{"compound": "film of D8m V5Si3(101) on cubic K2Pt(111)", "method": "r2SCAN+rVV10 with HSE06 band edges", "remark": "this method failed a lab check: a barrier's change between two metals on one substrate", "electron Schottky barrier [eV]": 0.12, "hole Schottky barrier [eV]": 1.71}
{"compound": "BaF4", "space_group": "R-3m, #166", "method": "r²SCAN", "E above hull [meV per atom]": 12, "cohesive energy (E_coh) [eV atom⁻¹]": 3.63, "crystallographic density D_x [g/cm³]": 5.04}
{"compound": "LiHfPd2", "space_group": "Fm-3m, #225", "method": "r²SCAN", "electronic density of states near the Fermi level (within about 0.2 eV) [states/eV per atom]": 0.566, "average band velocity magnitude at E_F [10⁵ m/s]": 6.304, "G_VRH [GPa]": 15.65, "aggregate Young's modulus Y (VRH) [GPa]": 45.09, "elastic stiffness c11 [GPa]": 133.9, "elastic stiffness c12 [GPa]": 124.5}
{"compound": "Ta2Mn3Al", "space_group": "P63/mmc, #194", "method": "r²SCAN", "density of states at the Fermi energy [per eV per atom]": 0.49}
{"compound": "Fe2CoNi3", "space_group": "Cmmm, #65", "method": "r²SCAN", "Im ε_inter at ħω = 3 eV": 18, "Im ε_inter at ħω = 5 eV": 4.7}
{"compound": "Na2HoYSe4", "space_group": "P2/m, #10", "method": "r2SCAN+rVV10", "splitting of the top two valence bands [eV]": 0.00}
{"compound": "TlCrO3", "space_group": "Pnma, #62", "method": "r2SCAN+U", "shear modulus G [GPa]": 90.0, "Young's modulus of elasticity [GPa]": 234, "Poisson coefficient": 0.30, "crystallographic density D_x [g/cm³]": 9.11, "bulk modulus under hydrostatic loading [GPa]": 195, "universal anisotropy": 0.04}
{"compound": "HfNiGa", "space_group": "P-62c", "method": "r²SCAN", "density of states at the Fermi energy [per eV per atom]": 0.34}